{"formula": "CrRh₉Pt₂", "sg": "P4/mmm", "xc": "DFT (r2SCAN)", "plasma energy [eV]": 6.68, "root-mean-square Fermi velocity [×10⁵ m/s]": 4.37, "ρλ [×10⁻¹⁶ Ω m²]": 5.33, "minimum plasma energy ħω_p [eV]": 5.99, "plasma frequency along the direction where it is highest [eV]": 7.00, "product of bulk resistivity and mean free path (ρ0λ) along the optimal axis [×10⁻¹⁶ Ω m²]": 4.88}
{"formula": "SrCa₂Ni₉", "sg": "R3̄m", "xc": "DFT (r2SCAN)", "plasma energy [eV]": 2.96, "root-mean-square Fermi velocity [×10⁵ m/s]": 2.67, "ρλ [×10⁻¹⁶ Ω m²]": 17.1, "minimum plasma energy ħω_p [eV]": 2.65, "plasma frequency along the direction where it is highest [eV]": 3.10, "product of bulk resistivity and mean free path (ρ0λ) along the optimal axis [×10⁻¹⁶ Ω m²]": 15.9}
{"formula": "Mg3Pd4As", "sg": "R-3m", "xc": "DFT (r2SCAN)", "plasma energy [eV]": 4.60, "root-mean-square Fermi velocity [×10⁵ m/s]": 6.58, "ρλ [×10⁻¹⁶ Ω m²]": 16.3, "minimum plasma energy ħω_p [eV]": 3.65, "plasma frequency along the direction where it is highest [eV]": 5.01, "product of bulk resistivity and mean free path (ρ0λ) along the optimal axis [×10⁻¹⁶ Ω m²]": 14.4}
{"formula": "La₈As₄PSe₃", "sg": "R3̄m", "xc": "r2SCAN+rVV10", "plasma energy [eV]": 3.86, "root-mean-square Fermi velocity [×10⁵ m/s]": 7.04, "ρλ [×10⁻¹⁶ Ω m²]": 23.7, "minimum plasma energy ħω_p [eV]": 3.86, "plasma frequency along the direction where it is highest [eV]": 3.88, "product of bulk resistivity and mean free path (ρ0λ) along the optimal axis [×10⁻¹⁶ Ω m²]": 23.7}
{"formula": "Ti6RuZn5", "sg": "Cmmm", "xc": "DFT (r2SCAN)", "plasma energy [eV]": 1.24, "root-mean-square Fermi velocity [×10⁵ m/s]": 2.19, "ρλ [×10⁻¹⁶ Ω m²]": 73.6, "minimum plasma energy ħω_p [eV]": 1.01, "plasma frequency along the direction where it is highest [eV]": 1.40, "product of bulk resistivity and mean free path (ρ0λ) along the optimal axis [×10⁻¹⁶ Ω m²]": 59.6}
{"formula": "La₄Bi₃N₂", "sg": "C2/m", "xc": "r2SCAN+rVV10", "plasma energy [eV]": 2.02, "root-mean-square Fermi velocity [×10⁵ m/s]": 3.12, "ρλ [×10⁻¹⁶ Ω m²]": 45.0, "minimum plasma energy ħω_p [eV]": 0.96, "plasma frequency along the direction where it is highest [eV]": 2.95, "product of bulk resistivity and mean free path (ρ0λ) along the optimal axis [×10⁻¹⁶ Ω m²]": 25.3}
{"formula": "Sr₃Pd₄Zn₄", "sg": "I4̄3m", "xc": "DFT (r2SCAN)", "plasma energy [eV]": 3.65, "root-mean-square Fermi velocity [×10⁵ m/s]": 4.19, "ρλ [×10⁻¹⁶ Ω m²]": 18.4}
{"formula": "Ti₂ReB₂", "sg": "P4/mbm", "xc": "DFT (r2SCAN)", "plasma energy [eV]": 3.93, "root-mean-square Fermi velocity [×10⁵ m/s]": 5.66, "ρλ [×10⁻¹⁶ Ω m²]": 18.5, "minimum plasma energy ħω_p [eV]": 3.06, "plasma frequency along the direction where it is highest [eV]": 5.25, "product of bulk resistivity and mean free path (ρ0λ) along the optimal axis [×10⁻¹⁶ Ω m²]": 10.7}